Calculated properties

AuMoTa2 in P4/mmm by r²SCAN → absorption of a small sphere in water (400 to 700 nm) 9.8 μm²/μm³, absorption of a small sphere in water (700 to 1350 nm) 5.5 μm²/μm³